DFT results

crystal & space group & functional & remark & result \\
\hline
CuIn$_{31}$O$_{32}$ & I4mm & r²SCAN & the magnetic order is undecided & total magnetic moment 2.00 μB/formula unit \\
GdOH & R-3m & RS-DDH & other calculations of this phase find no net moment & magnetic moment 7.00 μB/formula unit \\